According to DFT-r2SCAN, interstitial O next to interstitial O in diamond cubic Si (Fd-3m) has an E$_{b}$ (positive if bound) for (O$_{i}$–O$_{i}$)$^{0}$ formed from O$_{i}^{0}$ + O$_{i}^{0}$ of 0.40 eV. At the r2SCAN with HSE06 band edges level, N on O's site in Ge(SeO3)2 (P21/c) (site 4e at 0.28 0.16 0.98) shows a 0–0 transition energy for electron capture starting from charge state 0 of 3.30 eV, a d$_{FC}$ (electron capture, initial charge state 0) of 1.13 eV, an average phonon energy for electron capture in charge state 0 of 60 meV, a Huang–Rhys factor (lower bound) for electron capture in the 0 charge state of 18.7, a classical NMP barrier (e⁻ capture, initial charge state 0) of 1.04 eV and a luminescence peak if a centre of charge 0 captures an electron radiatively of 2.17 eV. According to r2SCAN+rVV10, monoclinic CuBa$_{2}$O$_{2}$I (#11) has a second-order elastic constant C$_{46}$ of -0.8 GPa. At the DFT-r2SCAN level, monoclinic TaTl$_{2}$NaO$_{4}$ (#8) (remark: doubtful) shows a CBM effective mass of 0.62 m_e. At the DFT-r2SCAN level, rhombohedral Ni$_{9}$Hf$_{2}$La (#166) shows a formation energy from the elements of -0.37 eV/atom. According to r2SCAN + SOC, holes in tetragonal SnGa$_{2}$MgAs$_{4}$ (#121) (remark: The undoped crystal's own electrons and holes change the coefficient by 10 μV/K or more up to 10¹⁸ per cm³ at 900 K, and the second set's often at heavier doping and lower temperature too. Those values hang on the gap, and on giving electrons and holes the same relaxation time. r2SCAN usually makes a gap too narrow. HSE06 gives these bands a gap of 1.10 eV) has a highest power factor normalised by the relaxation time at 300 K with a Seebeck coefficient of magnitude no less than 100 microvolts per K of 6.9 ×10¹⁰ W/(m K² s) and a highest power factor normalised by the relaxation time at 600 K with a Seebeck coefficient of magnitude no less than 100 microvolts per K of 30 ×10¹⁰ W/(m K² s). According to DFT-r2SCAN, ZnBe2Te3 (Cc) (at 300 K) has a phononic part of the thermal conductivity for heat flow along the crystallographic a axis of 18 W/(m K), a phonon thermal conductivity along b of 16 W/(m K) and a lattice thermal conductivity along the c axis of 18 W/(m K). According to DFT-HSE06, the (011) surface of CuHgSCl (Pmma) (ending in Cl over HgS2, from the bulk band edges) has a valence band maximum below the vacuum level of 6.06 eV. According to PBEsol+SOC, Heusler Fe$_{2}$MnGe has a near-Fermi-level density of states (DOS, window half-width ≈ 0.2 eV) of 1.017 states/eV per atom, a maximum spin magnetic moment on a single atom of 2.527 μB and a magnitude of the largest atomic orbital magnetic moment of 0.019 μB. At the r2SCAN+rVV10 level, the copper(111)/BaZrN$_{2}$(001) interface, fit 2 shows a d$_{min}$ (film–substrate) of 3.19 Å and an interfacial dipole of 2.62 eV. At the DFT-r2SCAN level, monoclinic OsSbTe (#14) shows a shear modulus of elasticity of 90 GPa and a Young's modulus (Y) of 220 GPa. At the DFT-HSE06 level, an O interstitial in non-crystalline Ge–O (33.3 at.% Ge and 66.7 at.% O) (mean over sites) (remark: this method failed its lab check; a learned potential made the glass) shows a U_eff (q = 0) of 2.12 eV and a U_eff (q = -1) of -0.72 eV. According to r2SCAN+rVV10, non-crystalline Ti$_{0.55}$Hf$_{0.45}$O$_{2}$ (remark: a learned potential made the glass; this method failed its lab check; its conductivities tend to be low) has a κ$_{AF}$ at 300 K of 0.948 W/(m K) and a coefficient of thermal diffusivity at 300 K of 0.356 mm²/s. According to DFT-r2SCAN, tetragonal magnesium orthotitanate has a ρ of 3.57 g/cm^3, a signed distance to the hull of all other phases (positive above) of 6 meV atom⁻¹ and a cohesive energy of 5.94 eV/atom. When Mg2TiO4 (P4122) is measured, the density is 3.52 g/cm³ (tetragonal). At the r2SCAN+rVV10 level, the cadmium diphosphide (010)/trigonal silica(10$\bar{1}$0) interface shows a d$_{min}$ (film–substrate) of 2.04 Å. According to DFT-HSE06, a pair made of S replacing P and O replacing P in ZB indium(III) phosphide has a net spin moment at charge +2 of 0 μB. At the CAM-B3LYP level, In2Ga2Al3As7 (Cm) shows a theoretical largest eigenvalue gap in the neighborhood of the Fermi level of 4.076 eV and a theoretical energy of the lowest unoccupied state relative to the highest occupied state of 4.076 eV. At the DFT-PBEsol level, rhombohedral Sn$_{3}$Zn$_{5}$Se$_{8}$ (#166) shows a wavenumber of the lowest-lying optical phonon at the Brillouin zone centre (negative if imaginary) of 19.93 cm⁻¹. At the EAM (force field) level, orthorhombic Pd$_{5}$Mg (#65) (+2.4% biaxial strain in the (001) plane) shows an E$_{strain}$ of 3.695 meV atom⁻¹ and a mean in-plane stress σ$_{∥}$ (positive = tensile) of 1.384 GPa. At the PBEsol+DMFT at 600 K with U = 7.6 eV and a fixed double counting level, cubic Fe$_{7}$Si (#200) (u: 7.6, double counting: fixed, bands: pbesol, kelvin: 600) shows a magnetic-ion PDOS normalized to the total DOS at the poorer DMFT gap edge (0 when the gap is absent or determined by a wide band) of 0.00 %. At the rev-vdW-DF2 level, rhombohedral SnBa$_{2}$I$_{6}$ (#166) (on the lattice of Sr2SnI6) shows a CBM effective mass of 0.40 m_e. According to DFT-HSE06, Ba replacing Hf in monoclinic hafnia (#14) (remark: the host may rearrange around Ba_Hf(0)) has an ε(0/-2) − E$_{v}$ of 1.57 eV and an E$_{c}$ − ε(0/-2) of 4.12 eV. At the DFT (LDA) level, tetragonal BiHgNaS$_{4}$ (#82) shows a theoretical band gap of 0.67 eV. According to DFT-r2SCAN, N in an interstitial position in hexagonal Ni$_{3}$Co$_{4}$ (#176) has an E$_{bind}$ (single N interstitial) of -0.91 eV, an excess volume of the cell with one added N atom over the pristine cell of 8.3 Å3 and a change in the cell's net magnetic moment due to a single nitrogen interstitial of -0.30 μB. According to r2SCAN+U, monoclinic Ti$_{2}$Fe$_{2}$O$_{7}$ (#15) has a formation energy from the elements of -2.51 eV/atom. According to DFT-r2SCAN, rhombohedral Ir$_{4}$Si$_{3}$ (#166) has a ρ of 14.56 g/cm^3, a signed distance to the hull of all other phases (positive above) of 103 meV atom⁻¹, a cohesive energy of 6.66 eV/atom and a total density of states (TDOS) at E$_{F}$ of 0.20 per eV per atom. According to r2SCAN+rVV10, triclinic C$_{15}$H$_{14}$N$_{2}$O$_{2}$ (#2) has a closest O–N contact distance of 1.44 Å. At the DFT-r2SCAN level, orthorhombic AlPd$_{2}$Sc$_{2}$ (#71) shows an imaginary dielectric function ε$_{2}$ (interband only) at 0.5 eV of 54, an imaginary dielectric function ε$_{2}$ (interband only) at 0.75 eV of 36, an imaginary dielectric function ε$_{2}$ (interband only) at 1 eV of 26, an imaginary dielectric function ε$_{2}$ (interband only) at 1.25 eV of 21, an imaginary dielectric function ε$_{2}$ (interband only) at 1.5 eV of 19 and an imaginary dielectric function ε$_{2}$ (interband only) at 2 eV of 11. At the Boltzmann equation in r2SCAN level, jadeite (AlNaSi$_{2}$O$_{6}$) shows a relative coherence contribution to the lattice thermal conductivity at 300 K (BTE, r2SCAN) of 6.00 %, a max-to-min anisotropy ratio of the phonon thermal conductivity at 300 K from r²SCAN BTE calculations of 1.49, a lattice thermal conductivity along the least conductive direction at 300 K (BTE, r2SCAN) of 8.26 W/(m K), an average frequency-normalised phonon broadening at 300 K at the r2SCAN level of 1.3 % and a κ$_{l}$,avg at T = 300 K (r²SCAN) of 9.62 W/(m K). Measurements on it find a thermal conductivity of 5.62 W/(m K) (jadeite, 298 K). According to rVV10, monoclinic titanium tritelluride (#11) (at 2 GPa) has an atomic volume of 27.0 Å^3/atom. At the DFT-r2SCAN level, orthorhombic Al$_{3}$Zn$_{5}$Y$_{2}$ (#72) shows an unscreened Drude plasma frequency ħω_p of 5.36 eV, a minimum Drude plasma frequency over polarization directions of 5.18 eV, an energy of the lowest plasmon mode of 13.49 eV, an opaque-surface solar absorptance α$_{sol}$ of 41 %, a visible light transmittance of a 10 nm film of 22 % and a spectral width of the hyperbolic regime of 0.00 eV. At the DFT-r2SCAN level, the (310) facet of antiperovskite PdFe$_{3}$N shows an E$_{vac}$ − E$_{F}$ of 4.11 eV.